Task: estimate the r²SCAN result for NbPd2Pt4 (C2/m, no. 12).
Answer: absorptive part ε2 of the interband dielectric function averaged from 800 to 2500 nm 66

Task: estimate the r²SCAN result for CaFeOSe (Pnma, no. 62).
Answer: Néel temperature 231 K, MFA critical temperature Tc 575 K, Weiss constant θ -466 K, total magnon bandwidth W_mag 82 meV, maximum spin-wave velocity 30 km/s and slowest magnon speed 8.9 km/s

Q: What does r²SCAN give for ErCuIn (P-62m, no. 189)?
A: The bandwidth of hyperbolic dispersion is 0.00 eV and the absorptive part ε2 of the interband dielectric function averaged from 800 to 2500 nm is 34.

Q: What does r²SCAN give for Mn2PdCuN (P4/mmm, no. 123)?
A: The electric field gradient (EFG) Vzz at manganese nuclei is -6.76 ×10²¹ V/m², the manganese electric field gradient (EFG) asymmetry parameter is 0.13, the magnitude of CQ(Mn) is 53.9 MHz, the Mn NQR frequency ν_NQR (highest line) is 16.1 MHz, the electric field gradient (EFG) Vzz at copper nuclei is -2.63 ×10²¹ V/m² and the copper electric field gradient (EFG) asymmetry parameter is 0.00.

Task: estimate the r2SCAN+rVV10 result for Sn3TeS8 (R-3m, no. 166).
Answer: E_above_hull 34 meV/atom, cohesive energy (E_coh) 3.48 eV/atom, mass per unit volume 4.32 g/cm^3 and ΔEf with SOC -0.349 eV/atom

Task: estimate the r2SCAN+SOC result for CuPdScO4 (Imma, no. 74).
Answer: r2SCAN+SOC band gap 0.23 eV

Task: estimate the PBEsol result for VMnAl2 (P4/mmm, no. 123) (+3% biaxial strain parallel to (001)).
Answer: net spin moment 0.50 μ_B/atom

Q: What does HSE06 give for Sr2ScAuO6 (Fm-3m, no. 225)?
A: The lowest Γ-point phonon frequency excluding acoustic modes (imaginary reported as negative) is -140.1 cm⁻¹.

Q: What does PET-OMat-S (machine-learned potential) give for the (100) surface of Fe2Pt3 (Fdd2) (6.9 Å film)?
A: The specific surface energy is 1.49 J/m^2.

Q: What does rev-vdW-DF2 give for C18H10Cl2 (P-1, no. 2) (6 GPa)?
A: The directionally averaged hole effective mass (harmonic mean) is 1.718 m₀.

Q: What does r²SCAN give for ScGa2Sn (P4/mmm, no. 123)?
A: The calculated band gap including spin-orbit coupling is 0.00 eV.

Q: What does r2SCAN+rVV10 give for the NdGa2(0001)/strontium metasilicate (10-1) interface (remark: this method failed a lab check: work of separation)?
A: The W_sep is 0.944 J/m^2.

Task: estimate the vdW-DF2 result for the (11-20) surface of InAl3P2Sb2 (R3m, no. 160) (10.5-Å-thick slab).
Answer: surface IP 5.35 eV

Q: What does PET-OMAD-S (machine-learned potential) give for rhombohedral Sb (R-3m) (+3.38% shear strain between [1-100] and [0001])?
A: The lowest Γ-point phonon frequency excluding acoustic modes (imaginary reported as negative) is 83.76 cm⁻¹.

Task: estimate the r2SCAN+rVV10 result for C18H20O4 (P-1, no. 2).
Answer: calculated smallest direct band-gap energy Eg,dir 4.08 eV

Task: estimate the PET-OMAD-S (machine-learned potential) result for V6WMo (P4/mmm).
Answer: volume 13.5 Å3/atom

Q: What does r2SCAN+U give for Ba2PuTcO6 (Fm-3m, no. 225)?
A: The NN Tc–O separation is 2.02 Å, the NN Pu–O separation is 2.21 Å and the NN Ba–O separation is 2.99 Å.

Q: What does r²SCAN give for Sc2PtAu6 (C2/m)?
A: The volume-normalised absorption cross-section of a small spherical particle in water over 400–700 nm is 15 μm²/μm³ and the volume-normalised absorption cross-section of a small spherical particle in water over 700–1350 nm is 6.0 μm²/μm³.

Task: estimate the HSE06 result for Ho on Sr's site in SrZr(PO4)2 (P-1) (remark: further charges may be stable; 4f levels left out).
Answer: (+1/0) CTL above the VBM 5.38 eV and (+1/0) CTL below the CBM 0.71 eV

Task: estimate the r2SCAN+rVV10 result for C7H4N4S (P21/c).
Answer: m*h,b 3.1 m₀, hole effective mass at 23° from [101] 3.5 m₀ and hole effective mass at 20° from [10−1] 4.5 m₀

Q: What does r2SCAN+rVV10 give for a neutral Cu-on-Ga antisite in MnCu2Ga (P4/mmm) (32-atom cell)?
A: The DOS within ~0.4 eV of EF is 0.376 states/eV per atom, the near-EF spin polarization is -1.27 %, the total magnetization of the cell is 1.156 Bohr magnetons and the largest local magnetic moment (spin contribution) is 3.777 Bohr magnetons.

Q: What does r²SCAN give for CrRhAs (P-62m, no. 189)?
A: The NN Rh–As separation is 2.44 Å and the NN Cr–As separation is 2.63 Å.

Task: estimate the HSE06 result for MoP2O7 (P21/c).
Answer: max abs(m) in Mo atomic spheres 1.10 Bohr magnetons

Task: estimate the PBEsol result for BaPbTa2O6 (P4/mmm) (-2% biaxial strain in the (001) plane).
Answer: DOS within ~0.2 eV of EF 0.316 states/eV per atom, strain energy per atom 15.94 meV/atom and avg. in-plane stress (+ = tension) -9.791 GPa